DFT results

PBEsol predicts that SrRuS3 [Pnma] has a ρ of 4.954 g/cm3, an average nearest-neighbor distance ⟨d_NN⟩ of 2.479 Å, a lattice parameter a of 6.703 Å, a lattice parameter b of 9.277 Å, a c-axis length of 6.142 Å and an average nearest-neighbor distance at the 2-coordinate S site of 2.394 Å.
r2SCAN+rVV10 gives Mg5Ni2ZnSb2Te4 [R3m] a ρ of 5.60 g/cm3, a signed distance to the hull of all other phases (positive above) of 44 meV/atom, a cohesive energy E_c of 3.27 eV per atom and a density of states at the Fermi level of 0.18 per eV per atom.
r2SCAN predicts that LiHgAl3Si3O12 [P-1] has a ρ of 4.47 g/cm3, a signed distance to the hull of all other phases (positive above) of 41 meV/atom and a cohesive energy E_c of 5.85 eV per atom.
r2SCAN+rVV10 gives Sc2AsSe [P6_3/mmc] a ρ of 4.93 g/cm3, a cohesive energy E_c of 5.28 eV per atom and a density of states at the Fermi level of 0.505 per eV per atom.
r2SCAN+rVV10 predicts that amorphous Zr0.78La0.22O1.89 (remark: a learned potential made the glass) has a mass density of 5.75 g/cm3.
r2SCAN gives YCoIn2 [P2/m] a ρ of 7.28 g/cm3, a signed distance to the hull of all other phases (positive above) of 78 meV/atom, a cohesive energy E_c of 3.78 eV per atom and a density of states at the Fermi level of 0.54 per eV per atom.
r2SCAN predicts that Y7Pd3 [P6_3mc] (nonmagnetic calculation) has a ρ of 5.77 g/cm3, a cohesive energy E_c of 4.66 eV per atom and a density of states at the Fermi level of 1.915 per eV per atom.
r2SCAN gives Y2Hf2RuIr3 [I4mm] a ρ of 13.56 g/cm3, an average nearest-neighbor distance ⟨d_NN⟩ of 2.834 Å, a lattice parameter a of 4.583 Å, a c-axis length of 14.14 Å, a mean nearest-neighbour (NN) distance of iridium for a coordination number of 13 of 3.027 Å and a mean nearest-neighbour (NN) distance of ruthenium for a coordination number of 13 of 3.016 Å.
r2SCAN+rVV10 gives Sm3WO6Cl3 [P6_3/m] a ρ of 7.26 g/cm3 and a signed distance to the hull of all other phases (positive above) of -51 meV/atom.
r2SCAN gives amorphous W62N38 (remark: a learned potential made the glass) a mass density of 15.3 g/cm3.
r2SCAN+rVV10 gives amorphous Sn0.63Ga0.32Zn0.05O1.79 (remark: a learned potential made the glass) a mass density of 6.27 g/cm3.
r2SCAN predicts that Sr2Pt3CuGa4 [P-4m2] has a ρ of 9.34 g/cm3.
HSE06 gives ScLu2AlO6 [C2/m] a ρ of 7.763 g/cm3, an average nearest-neighbor distance ⟨d_NN⟩ of 1.975 Å, a lattice parameter a of 9.278 Å, a lattice parameter b of 5.366 Å, a c-axis length of 5.309 Å and a conventional unit-cell parameter β of 123.1 °.
r2SCAN+rVV10 predicts that amorphous Ge39Sn8Te53 (remark: a learned potential made the glass) has a mass density of 5.61 g/cm3.
r2SCAN gives Li2CaHf2N4 [R-3m] a ρ of 7.65 g/cm3, a signed distance to the hull of all other phases (positive above) of 0 meV/atom and a cohesive energy E_c of 5.69 eV per atom.
r2SCAN gives Sr2BN2F [Pnma] a ρ of 3.94 g/cm3, a signed distance to the hull of all other phases (positive above) of -18 meV/atom and a cohesive energy E_c of 5.42 eV per atom. As measured, Sr2BN2F (orthorhombic) has a density of 3.933 g/cm³ (X-ray density).